[r2SCAN] Ga1 Pd1 Sc3 (space group Cmcm, No. 63): largest spin moment within a sphere = 0.39 μB
[r2SCAN+U] Ba2 Cu3 O8 Pb2 Y1 (space group P222_1, No. 17): largest spin moment within a sphere = 0.59 μB, mean spin splitting in the top 1 eV of filled states = 0.003 eV, mean spin splitting in the bottom 1 eV of empty states = 0.00 eV, best other order less best altermagnet = 0.0 meV per magnetic atom
[r2SCAN+U] Cd1 Co1 O6 Pu1 (space group P-31c, No. 163): largest spin moment within a sphere = 1.31 μB
[r2SCAN+rVV10] Cs2 Li2 Se4 U1 (space group C2/m, No. 12): largest spin moment within a sphere = 1.99 μB
[r2SCAN+rVV10] Co1 La1 Si1 (space group P4/nmm, No. 129): largest spin moment within a sphere = 0.84 μB
[r2SCAN] B14 Fe1 Y4 (space group P4/mnc, No. 128): largest spin moment within a sphere = 0.60 μB, best other order less best altermagnet = -24 meV per magnetic atom
[r2SCAN+U] strontium chromite (space group P2_1/m, No. 11): largest spin moment within a sphere = 1.68 μB, best other order less best altermagnet = -28 meV per magnetic atom; vs expt.: SrCrO3 (tetragonal perovskite, P4/mmm): ordered moment 0.8 μB (for Cr, minority tetragonal phase)
[r2SCAN+U] Cu2FeGaO4 (space group P-3m1): largest spin moment within a sphere = 3.98 μB
[r2SCAN] Mn1 Ru3 (space group Imm2, No. 44): largest spin moment within a sphere = 3.27 μB
[r2SCAN+U] F4 Mg1 O8 V4 (space group P1, No. 1): largest spin moment within a sphere = 0.75 μB
[r2SCAN] FeCoAlGe (space group F-43m): largest spin moment within a sphere = 1.24 μB
[r2SCAN+rVV10] Cs2 S3 U1 (space group C2/m, No. 12): largest spin moment within a sphere = 1.92 μB
[r2SCAN] Fe1 Mo2 Pt1 (space group P4/mmm, No. 123): largest spin moment within a sphere = 2.23 μB
[r2SCAN+U] Ag1 Mn1 O8 S2 (space group C2/m, No. 12): largest spin moment within a sphere = 3.41 μB
[r2SCAN+U] Lu2 Ni1 O6 Ti1 (space group R-3, No. 148): largest spin moment within a sphere = 1.70 μB
[r2SCAN+U] Cr1 In1 O6 Sr3 (space group R-3c, No. 167): largest spin moment within a sphere = 2.43 μB, mean spin splitting in the top 1 eV of filled states = 0.003 eV, mean spin splitting in the bottom 1 eV of empty states = 0.013 eV, best other order less best altermagnet = 0.2 meV per magnetic atom
[r2SCAN+U] Sr4Y2Cu4Fe2O15 (space group Fmmm): largest spin moment within a sphere = 3.14 μB, best other order less best altermagnet = -6.2 meV per magnetic atom
[r2SCAN+U] Ba3 Cd1 O9 Pu2 (space group P321, No. 150): largest spin moment within a sphere = 2.74 μB, mean spin splitting in the top 1 eV of filled states = 0.012 eV, mean spin splitting in the bottom 1 eV of empty states = 0.002 eV, best other order less best altermagnet = 0.1 meV per magnetic atom
[r2SCAN] Fe1 Hf1 Si2 Zr1 (space group C2/m, No. 12): largest spin moment within a sphere = 1.65 μB
[r2SCAN] Fe6 Nb1 P4 (space group P-6m2, No. 187): largest spin moment within a sphere = 2.13 μB
[r2SCAN+U] Fe1 O5 S1 (space group C2/c, No. 15): largest spin moment within a sphere = 3.30 μB, best other order less best altermagnet = -35 meV per magnetic atom
[r2SCAN] Fe3 Nb2 V1 (space group R-3m, No. 166): largest spin moment within a sphere = 2.37 μB
[r2SCAN] Au1 Cu4 Mn1 (space group Cmmm, No. 65): largest spin moment within a sphere = 4.07 μB
[r2SCAN] Co1 Se1 Y2 (space group Cmcm, No. 63): largest spin moment within a sphere = 1.56 μB
[r2SCAN] Ca1 Cu3 O4 (space group Pm-3n, No. 223): largest spin moment within a sphere = 0.52 μB, best other order less best altermagnet = -19 meV per magnetic atom
[r2SCAN+U] Ca2 O6 Re1 Ti1 (space group P2_1/m, No. 11): largest spin moment within a sphere = 1.18 μB, best other order less best altermagnet = -37 meV per magnetic atom
[r2SCAN+U] Ba1 La2 Ni1 O5 (space group Immm, No. 71): largest spin moment within a sphere = 1.62 μB
[r2SCAN] MnPd3Pt4 (space group C2/m): largest spin moment within a sphere = 4.12 μB
[r2SCAN+U+rVV10] Mn1 O6 Te1 Tl2 (space group P-31c, No. 163): largest spin moment within a sphere = 2.63 μB
[r2SCAN] As3 C1 V5 (space group P6_3/mcm, No. 193): largest spin moment within a sphere = 0.93 μB, best other order less best altermagnet = -9.6 meV per magnetic atom
[r2SCAN] K3 Np1 Rh3 S8 (space group R-3m, No. 166): largest spin moment within a sphere = 2.87 μB
[r2SCAN] Fe5 V2 (space group I4/mmm, No. 139): largest spin moment within a sphere = 2.83 μB